triclinic MnCuO2 (space group P-1), +1% axial strain in the [100] direction
functional: HSE06 hybrid DFT
longest center-to-vertex distance in the Mn coordination polyhedron: 1.933 angstrom
mean transverse strain ε_trans: -0.265 %